Task: estimate the r²SCAN with HSE06 band edges result for As on P's site in ZnSiAsP in I212121 (in the growth that favours it most).
Answer: formation energy for E_F in the middle of the band gap 0.03 eV

Q: What does r²SCAN give for a random mixed crystal of Ba4NbTaO9 in No. 176?
A: The ΔH_f is -3.19 eV per atom.

Task: estimate the r²SCAN+DMFT at 600 K result for FeAl2O4 in Fd-3m (double counting: following, kelvin: 600).
Answer: share of the density of states projected onto magnetic ions at the poorer gap edge in dynamical mean-field theory (0 if there is no gap or a wide band sets it) 91 %

Q: What does r²SCAN give for the rubidium lithium bromide RbLiBr2 in No. 71 (-1.5% uniaxial strain along [100])?
A: The calculated bandgap energy is 4.94 eV.

Q: What does r²SCAN+U give for orthoferrite TbFeO3?
A: The density ρ is 7.69 g/cc and the decomposition energy (negative if stable) is -19 meV/atom.
Experiment gives it a density of 7.657 g/cm³ (single crystal, X-ray density, X-ray diffraction).

Task: estimate the r²SCAN result for ScMgZrZn intermetallic in No. 99.
Answer: number of electrons in occupied 3d states per Sc atom 2.1, mean energy of the filled scandium 3d states measured from the Fermi level -1.33 eV, number of electrons in occupied 4d states per Zr atom 3.5, mean energy of the filled zirconium 4d states measured from the Fermi level -1.36 eV, number of electrons in occupied 3d states per Zn atom 9.9 and mean energy of the filled zinc 3d states measured from the Fermi level -7.23 eV

Task: estimate the r²SCAN with HSE06 band edges result for a titanium-for-tantalum substitution in ScTaO4 (scandium orthotantalate) in No. 30.
Answer: zero-phonon energy for electron capture at a centre of charge 0 4.16 eV, relaxation energy for electron capture in charge state 0 1.19 eV, average phonon energy ⟨ħω⟩ for electron trapping at a defect of charge 0 58 meV, lower limit of the Huang-Rhys parameter for electron capture at q = 0 20.4, classical barrier height E_b for radiationless electron capture at defect charge 0 1.84 eV and free-to-bound emission peak (radiative electron capture, initial q = 0) 2.96 eV

Task: estimate the r²SCAN + SOC result for LuTe3 (lutetium tritelluride) in No. 63 (remark: The undoped crystal's own electrons and holes change the coefficient by 10 μV/K or more up to 10²⁰ per cm³ at 300 K, up to 10²¹ at 600 K and up to 10²¹ at 900 K, and the second set's often at heavier doping and lower temperature too. Those values, of which some even have their sign reversed, hang on the overlap, and on giving electrons and holes the same relaxation time. r2SCAN can close a real gap).
Answer: Seebeck tensor component S_aa at 300 K without doping -4 μV/K, Seebeck tensor component S_aa at 600 K without doping -7 μV/K and Seebeck tensor component S_aa at 900 K without doping -10 μV/K

Q: What does r²SCAN give for Sc2PBi in P63/mmc (at 1.5 GPa)?
A: The lowest optical phonon frequency at Γ (imaginary shown as negative) is 60.00 cm-1.

Q: What does r²SCAN+rVV10 with HSE06 band edges give for a fluorine-for-sulfur substitution in Rb2GeS3 in No. 12 (site 4i at 0.39 0 0.59)?
A: The zero-phonon line for hole capture in charge state -1 is 1.99 eV, the lattice relaxation energy for hole capture by the -1 charge state is 1.08 eV, the average phonon energy for hole capture in charge state -1 is 23 meV, the HR factor S, lower limit (h⁺ capture, charge state -1) is 47.2, the crossing-point barrier for nonradiative multiphonon hole capture by the center in charge state -1 is 0.19 eV and the free-to-bound emission peak (radiative hole capture, initial q = -1) is 0.90 eV.

Task: estimate the r²SCAN result for ZrNbAl intermetallic in No. 38.
Answer: ΔH_f -0.35 eV per atom

Q: What does r²SCAN give for the lithium strontium copper nitride Li2SrCu2N2 in No. 141?
A: The energy above the hull (EAH) is 2 meV/atom, the cohesion energy is 3.63 eV per atom and the density ρ is 4.52 g/cc.

Q: What does r²SCAN give for GdPdAl in Pnma?
A: The elastic modulus c11 is 137 GPa, the elastic modulus c12 is 70.0 GPa, the elastic modulus c13 is 80.6 GPa, the elastic modulus c22 is 151 GPa, the elastic modulus c23 is 85.6 GPa and the elastic modulus c33 is 135 GPa.

Q: What does PET-OMat-S (machine-learned potential) give for the niobium tungsten vanadium carbide NbW3VC5 in No. 156?
A: The ΔH_f is -0.19 eV per atom.

Q: What does r²SCAN+rVV10 give for TbH2Br in No. 166?
A: The rms vibrational amplitude of terbium in the c direction at 298 K is 0.092 angstrom, the rms displacement of Tb perpendicular to c at 298 K is 0.073 angstrom, the rms vibrational amplitude of hydrogen in the c direction at 298 K is 0.167 angstrom, the rms displacement of H perpendicular to c at 298 K is 0.142 angstrom, the rms vibrational amplitude of bromine in the c direction at 298 K is 0.096 angstrom and the rms displacement of Br perpendicular to c at 298 K is 0.099 angstrom.

Q: What does MS0 give for Mg4SSe2Te in No. 25?
A: The mean atomic volume is 27.1 Å³/atom.

Task: estimate the r²SCAN+rVV10 result for the yttrium tantalum oxide YTa3O9 in No. 11.
Answer: density ρ 8.09 g/cc, decomposition energy (negative if stable) 2 meV/atom and cohesion energy 7.59 eV per atom

Task: estimate the r²SCAN result for YbNi4Tl intermetallic in No. 216.
Answer: real part of the dielectric function at 633 nm -11 and imaginary dielectric function ε_2(633 nm) 16

Q: What does r²SCAN+rVV10 give for SrNi(CN)4·5H2O in No. 12?
A: The m_e* is 1.00 mₑ.

Task: estimate the r²SCAN result for BaHfZn4 intermetallic in No. 191.
Answer: Ba 5d PDOS at E_F (states/eV/Ba atom) 1.07, Hf 5d PDOS at E_F (states/eV/Hf atom) 1.07 and Zn 3d PDOS at E_F (states/eV/Zn atom) 0.012

Q: What does r²SCAN give for the (10-1) face of Ga7Ni12GeAs4 in No. 6 (no spin)?
A: The surface energy per unit area is 1.52 J/m2.

Task: estimate the r²SCAN+rVV10 result for Cs2(N3)Br in P4/mbm.
Answer: bulk modulus 19 GPa

Task: estimate the r²SCAN result for Ni5GaAl2 intermetallic in No. 139.
Answer: 450 nm reflectance 45 %, 550 nm reflectance 54 %, 633 nm reflectance 56 % and 650 nm reflectance 56 %

Task: estimate the r²SCAN+rVV10 result for the cesium bromide CsBr2 in No. 139.
Answer: mean atomic volume 42.4 Å³/atom